{"compound": "PbBiO2Cl", "space_group": "Cmcm", "method": "HSEsol", "unit cell volume [Å³]": 378.4, "number of formula units Z": 4}
{"compound": "SnSi3C2Ge2", "space_group": "Cm", "method": "DFT-PBE", "unit cell volume (16 atoms) [Å³]": 262.7, "volume per atom [Å³]": 16.42}
{"compound": "Hf2Mg2SbAs", "space_group": "#63", "method": "r2SCAN+D3(BJ)-ATM", "unit cell volume [Å³]": 510.4, "number of formula units Z": 4}
{"compound": "Y3FeMg5", "space_group": "P-62m", "method": "SOGGA", "remark": "not the ground state", "unit cell volume (9 atoms) [Å³]": 216.3, "volume per atom [Å³]": 24.03}
{"compound": "orthorhombic SnPd", "method": "DFT (r2SCAN)", "unit cell volume [Å³]": 155.6, "number of formula units Z": 4, "volume per atom [Å³]": 19.45}
{"compound": "AlAg3", "space_group": "#59", "method": "DFT (r2SCAN)", "unit cell volume [Å³]": 133.1, "number of atoms in the cell": 8}
{"compound": "ilmenite-type SnMgO3", "method": "rigid-ion Morse (force field)", "unit cell volume (hexagonal axes, Z = 6) [Å³]": 343.6, "volume per atom [Å³]": 11.45}
{"compound": "PbSrAg4O4", "space_group": "#5", "method": "AM05", "unit cell volume [Å³]": 356.0, "number of formula units Z": 2}
{"compound": "Sn8Pt7CuTe8", "space_group": "#1", "method": "r2SCAN+rVV10", "unit cell volume [Å³]": 555.4, "number of atoms in the cell": 24}
{"compound": "Pt", "space_group": "#166", "method": "MEAM (force field)", "unit cell volume (hexagonal axes) [Å³]": 135.4, "number of atoms in the cell": 9}
{"compound": "AlGa5P6", "space_group": "#156", "method": "DFT (r2SCAN)", "unit cell volume [Å³]": 243.7, "number of atoms in the cell": 12}
{"compound": "ZnBi2O4", "space_group": "#135", "method": "DFT (r2SCAN)", "unit cell volume (28 atoms) [Å³]": 452.8}
{"compound": "In3CuSb2Te2", "space_group": "#115", "method": "DFT-PBEsol", "unit cell volume (Z = 1) [Å³]": 256.9}
{"compound": "CdAsSe2Cl", "space_group": "#12", "method": "r2SCAN+rVV10", "unit cell volume [Å³]": 500.0, "number of formula units Z": 4, "volume per atom [Å³]": 25.00}
{"compound": "Cu3Sc2AlO6", "space_group": "C2/m", "method": "DFT-PBEsol", "unit cell volume [Å³]": 280.4, "number of atoms in the cell": 24}
{"compound": "Ni5Pt6Pd", "space_group": "#71", "method": "DFT (r2SCAN)", "unit cell volume (Z = 2) [Å³]": 324.1}